Calculated properties

formula, symmetry, case, theory, remark, result, experiment
AsBaLi, P-6m2, Eu_Li center, r2SCAN+rVV10 with HSE06 band edges, further charges may be stable, unpaired electron number in the q = +1 state 7; unpaired electron number in the q = 0 state 8, -
GeO8P2Zn, C2/m, -, r2SCAN meta-GGA, -, formation energy relative to the convex hull 23 meV/atom; cohesive energy 5.02 eV per atom; mass density 4.23 g/cm3, -
Co4LaP9Si3, R3, -, HSE06 hybrid DFT, -, calculated Eg^dir 0.08 eV; calculated electronic band gap Eg with SOC included 0.08 eV, -
O6Rh2U, P4_2/mnm, (110) face, r2SCAN meta-GGA, -, surface formation energy 1.34 J/m^2, -
Al2As4Sr3, C2/c, -, r2SCAN+rVV10, -, formation energy relative to the convex hull 0.0 meV/atom; cohesive energy 4.01 eV per atom; mass density 4.27 g/cm3, "density = 4.259 g/cm³ (monoclinic, 200 K, from X-ray cell)"
N3YZr2, P-3m1, "(11-20) face, film thickness 9.8 Å", r2SCAN+SOC, -, calculated bandgap 0.00 eV, -
Ba2Ca2Bi3, C2/m, (10-1) surface, r2SCAN meta-GGA, -, adsorption energy of the undissociated N2 molecule with the r²SCAN meta-GGA -0.25 eV, -
AgYSSe, R3m, -, HSE06 hybrid DFT, -, lowest optical-branch frequency at the BZ center (negative for an imaginary mode) 36.59 cm^-1, -
C9H5N3, P21/c, "H vacancy, site 4e at 0.16 0.6 0.57, in equilibrium with the phases into which the crystal would decompose", r2SCAN+rVV10 with HSE06 band edges, -, defect formation energy at the valence band maximum (q = +1) 0.24 eV; defect formation energy at the valence band maximum (q = 0) 1.66 eV; defect formation energy at the valence band maximum (q = -1) 5.33 eV, -
AgAlBa2S4, P2_1/c, -, r2SCAN+rVV10, -, electric field gradient Vzz at Ag -8.01 ×10²¹ V/m²; Ag quadrupolar asymmetry parameter ηQ 0.49; electric field gradient Vzz at Al 0.55 ×10²¹ V/m²; Al quadrupolar asymmetry parameter ηQ 0.78; absolute value of eQV_zz/h at the aluminum nucleus 1.95 MHz; highest-frequency Al NQR line 0.534 MHz, -
Na2PRbSe4, P-42_1c, -, r2SCAN+rVV10 shifted to the HSE06 gap, -, calculated energy difference ΔE (absorption onset minus band gap) 0.80 eV; threshold energy for direct absorption of 10 per micrometer 4.07 eV; direct-transition absorption coefficient α(589 nm) 0.00 per μm; maximum theoretical PV efficiency for a 0.5-micrometer-thick absorber (direct absorption only) 3.5 %, -
Ag6Au2Mn, C2/m, -, HLE17, doubtful, spin polarization near the Fermi level -21.19 %, -
AlBiBr6, P-1, -, r2SCAN and r2SCAN+rVV10, -, highest infrared-active longitudinal optical mode frequency 442 cm^-1, -
BaCuZnIn, R3m, -, r2SCAN meta-GGA, -, average volume per atom 26.2 Å³/atom, -
La2AgAu3Ge4, P-4m2, -, r2SCAN meta-GGA, -, resistivity–mean free path product along the worst axis 35.9 ×10⁻¹⁶ Ω m², -
CoSbSe, Pmn2_1, -, r2SCAN meta-GGA, -, "ratio of bulk modulus to shear modulus 1.42; longitudinal elastic wave velocity (vl) 5.25 km/s; transverse wave speed cT 3.16 km/s; average sound speed v_avg 3.50 km/s; ΘD 393 K; κph,min 0.92 W/(m K)", -
Mo3V, Fm-3m, -, r2SCAN meta-GGA, -, wavenumber shift per unit pressure of the highest-lying mode 1.8 cm-1/GPa; Grüneisen parameter γi of the highest-wavenumber mode 1.60; smallest Gruneisen parameter of phonon modes at 50 cm-1 and above 1.6; modulus of volume elasticity 255 GPa, -
La6P4SeTe, C2/m, -, r2SCAN meta-GGA, -, formation enthalpy -1.95 eV per atom, -
Fd-3m zinc gallate (100) on P4/nmm BaZrN2(001), -, -, r2SCAN+rVV10, -, d_min (film–substrate) 1.89 Å; interfacial dipole shift 2.98 eV, -
rhombohedral nickel sulphide, -, -, r2SCAN meta-GGA, -, maximum spin moment within an atomic sphere 0.57 μB, "NiS (P63/mmc): ordered moment = 1.5 μB (for Ni, just below the first-order magnetic transition)"
As4GaIn2Sb, I-42m, constrained to the In2GaAlAs4 lattice, DFT-LDA, -, D(E) averaged from about 0.2 eV below to about 0.2 eV above EF 0.283 states/eV per atom, -
NRa, C2/m, -, r2SCAN+rVV10, -, total magnetic moment per atom 0.00 μB per atom, -
AgCu2Mg3Y3, P-62m, -, r2SCAN meta-GGA, "metallic, and in good metals electrons carry most of the heat", "ratio of bulk modulus to shear modulus 2.96; longitudinal elastic wave velocity (vl) 4.34 km/s; transverse wave speed cT 2.10 km/s; average sound speed v_avg 2.36 km/s; ΘD 250 K; κph,min 0.60 W/(m K)", -
Pnma dicobalt silicide (100) on Fm-3m copper(100), -, -, r2SCAN+rVV10, -, interface separation energy 3.83 J/m^2; d_min (film–substrate) 2.34 Å; work function difference (film minus the substrate) -0.598 eV, -
RbTl2UCl8, P2/m, -, HSE06 hybrid DFT, -, calculated Eg^dir 1.99 eV, -
disilver sulfate, I-42m, positive charge carriers (holes), HSE06 with spin–orbit coupling, -, "Seebeck coefficient (1e+18 cm⁻³ doping, 600 K) 595 μV K⁻¹; Seebeck coefficient (1e+19 cm⁻³ doping, 600 K) 397 μV K⁻¹; Seebeck coefficient (1e+20 cm⁻³ doping, 600 K) 208 μV K⁻¹; Seebeck coefficient (1e+21 cm⁻³ doping, 600 K) 69 μV K⁻¹", -
Ag2BaGeSe4, I222, -, HSE06 with spin–orbit coupling, -, "intrinsic a-axis thermopower at 600 K 60 μV K⁻¹; intrinsic a-axis thermopower at 900 K 16 μV K⁻¹; thermopower S (undoped, b direction, 600 K) 162 μV K⁻¹; thermopower S (undoped, b direction, 900 K) 110 μV K⁻¹; Sc (undoped, 600 K) -252 μV K⁻¹; Sc (undoped, 900 K) -180 μV K⁻¹", -
BiI2PS2, Pm, constrained to the BiPSe2I2 lattice, r2SCAN+D3(BJ), -, lowest optical-branch frequency at the BZ center (negative for an imaginary mode) -257.3 cm^-1, -
BaVMoO6, C2, -, r2SCAN+U, -, "first-order pressure coefficient of the electronic gap -16.6 meV/GPa; calculated bandgap volume deformation potential αV 1.39 eV; calculated change in the smallest direct energy gap per unit volumetric strain 1.31 eV; normalized volume derivative of the magnetic moment, (V/M)(dM/dV) 0.20; B 83.5 GPa", -
Y4IrSe3, Cmmm, -, rSCAN, doubtful: it includes the strain energy of another functional's geometry, formation enthalpy -1.78 eV per atom, -
La2Cr2O5, P42/m, -, r2SCAN+U, -, calculated Eg^dir 2.34 eV, -
Al10Ru2Sr, Cmcm, -, r2SCAN meta-GGA, -, CIE L* 81; a* (CIELAB colour) -1; CIELAB yellow-blue coordinate b* -1; chroma (C*ab) 1, -